Simulation summary

compound; space group; system; functional; remark; result
Y₈GeAs₃Se₄; R3̄m; -; r2SCAN; -; "unscreened intraband plasma energy 4.35 eV; unscreened plasma energy (minimum over polarisation directions) 4.21 eV; lowest plasmon frequency 1.36 eV; width of the transparency window above the plasmon 0.09 eV; solar-weighted absorptance of an optically thick sample 60 %; light transmittance τv of a 10 nm layer 58 %"
SrCdGe; Pnma; -; r2SCAN + spin-orbit coupling; The undoped crystal's own electrons and holes change the coefficient by 10 μV/K or more up to 10²⁰ per cm³ at 300 K, up to 10²⁰ at 600 K and up to 10²¹ at 900 K, and the second set's often at heavier doping and lower temperature too. Those values, of which some even have their sign reversed, hang on the overlap, and on giving electrons and holes the same relaxation time. r2SCAN can close a real gap. HSE06 gives these bands no gap; "thermopower S (undoped, c direction, 300 K) -32 μV K⁻¹; thermopower S (undoped, c direction, 600 K) -39 μV K⁻¹; thermopower S (undoped, c direction, 900 K) -45 μV K⁻¹"
CuAu-I-type Ga₂SbAs; -; Se replacing As; a hydrogen-like model (on r2SCAN+rVV10's band mass); a hydrogen-like estimate; "donor level below the CBM (HSE06) 0.00 eV; deepest defect transition level measured from the nearer of the VBM and CBM (HSE06) 0.00 eV"
Heusler YPd₂Sn; -; -; r2SCAN; doubtful: differences from other cells or methods may come from unequal k-meshes, smearings or other settings; lowest optical phonon frequency at Γ (imaginary shown as negative) 60.22 cm⁻¹
Mg2TeS; P3m1; F on S's site; r2SCAN+rVV10 with HSE06 band edges; -; 300 K emission peak width (FWHM) for capture of a VBM hole by the 0 charge state 0.57 eV
nickel orthovanadate; Cmce; -; rVV10; -; "shear modulus (isotropic average) 62.5 GPa; E (polycrystalline average) 162 GPa; Poisson coefficient ν in the isotropic approximation 0.298; C11 210 GPa; C12 91.8 GPa; C13 90.3 GPa"
zinc gallium telluride; P4̄2m; free carriers (electrons); r2SCAN + spin-orbit coupling; The undoped crystal's own electrons and holes change the coefficient by 10 μV/K or more up to 10¹⁸ per cm³ at 900 K, and the second set's often at heavier doping and lower temperature too. Those values hang on the gap, and on giving electrons and holes the same relaxation time. r2SCAN usually makes a gap too narrow. HSE06 gives these bands a gap of 1.08 eV; "absolute Seebeck coefficient S(T = 900 K) at doping level N = 1e+18 cm⁻³ -453 μV K⁻¹; absolute Seebeck coefficient S(T = 900 K) at doping level N = 1e+19 cm⁻³ -377 μV K⁻¹; absolute Seebeck coefficient S(T = 900 K) at doping level N = 1e+20 cm⁻³ -197 μV K⁻¹; absolute Seebeck coefficient S(T = 900 K) at doping level N = 1e+21 cm⁻³ -73 μV K⁻¹"
HfNi₂Si₂; I4/mmm; Mn replacing Ni, sublattice concentration 1/10; HSE06; -; ΔE_sub 2.3 eV
Sr₅Cu₂O₈; I4/mmm; -; r2SCAN; -; net spin moment 0.0 μB per atom
Ag₃Bi₃MnSe₈; R3̄m; -; r2SCAN+rVV10; -; "mean vibrational wavenumber of the Ag sublattice 78 cm⁻¹; mean vibrational wavenumber of the Bi sublattice 73 cm⁻¹; mean vibrational wavenumber of the Mn sublattice 173 cm⁻¹; mean vibrational wavenumber of the Se sublattice 114 cm⁻¹"
Ta₃GaC; Cmcm; -; r2SCAN; -; "single-crystal elastic constant C44 123 GPa; single-crystal elastic constant C55 131 GPa; single-crystal elastic constant C66 171 GPa"
Hf₂Ir₆B; Fm3̄m; -; r2SCAN; -; "shear modulus μ 162 GPa; Young's modulus of elasticity 411 GPa"
Mg2FeRh4Sn; P4/mmm; -; r2SCAN; -; "average Bader volume per Mg atom 5.0 Å³; average Bader volume per Fe atom 11.4 Å³; average Bader volume per Rh atom 20.0 Å³; average Bader volume per Sn atom 16.2 Å³"
double perovskite strontium yttrium tantalate; -; positive charge carriers (holes); r2SCAN + spin-orbit coupling; The holes are so heavy that they may hop rather than move in bands, which the calculation assumes; "(PF/τ)_max (300 K) 17 ×10¹⁰ W/(m K² s); (PF/τ)_max (600 K) 20 ×10¹⁰ W/(m K² s); (PF/τ)_max (900 K) 24 ×10¹⁰ W/(m K² s)"
SrAg2SnSeS3; P1; -; r2SCAN; signs depend on the cell's orientation; "second-harmonic generation coefficient d13 1.59 pm/V; second-harmonic generation coefficient d31 1.51 pm/V; second-harmonic generation coefficient d32 1.50 pm/V; second-harmonic generation coefficient d16 0.41 pm/V"
GdAg₃P₂S₈; C2/c; 155Gd Mössbauer spectrum; r2SCAN; -; "gadolinium isomer shift δIS (rel. to source in SmPd₃ matrix) 0.59 mm/s; quadrupolar coupling constant at the Gd nucleus 4.07 mm/s; Gd-site Vzz 9.25 ×10²¹ V/m²; ηQ(Gd) 0.68"